Computed values

* cristobalite-like GeSe2 [#122], H in an interstitial position: r2SCAN+rVV10 with HSE06 band edges (+/-) thermodynamic transition level above the valence band edge 1.43 eV, (+/-) thermodynamic transition level below the conduction band edge 0.94 eV
* HfP2O6F2 [P-3m1], sheet, 1 layer: rVV10 formation energy from the elements -2.78 eV per atom
* BaGa4Se7 [#7]: r2SCAN+rVV10 average partial charge on barium by Bader partitioning 1.56 e, average partial charge on gallium by Bader partitioning 1.06 e, average partial charge on selenium by Bader partitioning -0.83 e
* Cu2HfNbSi4 [#99]: r²SCAN mean atoms-in-molecules (AIM) basin volume for Hf 13.3 Å^3, mean atoms-in-molecules (AIM) basin volume for Nb 14.1 Å^3, mean atoms-in-molecules (AIM) basin volume for Cu 11.9 Å^3, mean atoms-in-molecules (AIM) basin volume for Si 16.2 Å^3
* Cd2GeP4Si [#82]: r²SCAN (remark: without LO-TO splitting) highest Γ-point phonon frequency 463 cm^-1
* Zn2GaV3O8 [R-3], at 600 K: r2SCAN+U grain-interior phonon thermal conductivity parallel to a at 100 nm grain size 5.9 W/m·K, phonon thermal conductivity in the b direction inside one 100 nm grain 5.9 W/m·K, lattice thermal conductivity along the c axis within a single 100 nm grain 6.2 W/m·K
* AgBaSb [#194]: r2SCAN+SOC (remark: The undoped crystal's own electrons and holes change the coefficient by 10 μV/K or more up to 10¹⁸ per cm³ at 300 K, up to 10¹⁹ at 600 K and up to 10¹⁹ at 900 K, and the second set's often at heavier doping and lower temperature too. Those values hang on the gap, and on giving electrons and holes the same relaxation time. r2SCAN usually makes a gap too narrow. HSE06 gives these bands a gap of 0.33 eV) undoped electrical conductivity over relaxation time along the a axis at 300 K 0.21 ×10¹⁸ per Ω m s, undoped electrical conductivity over relaxation time along the a axis at 600 K 1.6 ×10¹⁸ per Ω m s, undoped electrical conductivity over relaxation time along the a axis at 900 K 4.2 ×10¹⁸ per Ω m s, undoped conductivity σ along lattice vector c divided by scattering time τ at 300 K 0.034 ×10¹⁸ per Ω m s, undoped conductivity σ along lattice vector c divided by scattering time τ at 600 K 0.30 ×10¹⁸ per Ω m s, undoped conductivity σ along lattice vector c divided by scattering time τ at 900 K 0.80 ×10¹⁸ per Ω m s
* Bi3InS6 [#160]: PET-MAD-S 1.6+D3(BJ) (machine-learned potential) min. optical phonon freq. at Γ (imag. as negative) 20.12 cm^-1